Computed values

| compound | space group | method | result |
|---|---|---|---|
| scandium chromium tantalum oxide (ScCrTaO7) | P21/c | r²SCAN+rVV10 | cell volume 542.0 Å³; number of atoms in the cell 40 |
| AuScS2 | P63/mmc | r²SCAN+rVV10 | unit-cell volume (8 atoms) 178.9 Å³; volume per atom 22.36 Å³ |
| rubidium oxide (RbO3) | P21/c | r²SCAN | conventional cell volume 283.0 Å³; number of formula units Z 4; volume per atom 17.69 Å³ |
| alpha-SnSe | Pnma | vdW-DF3-opt2 | conventional cell volume (Z = 4) 216.2 Å³ |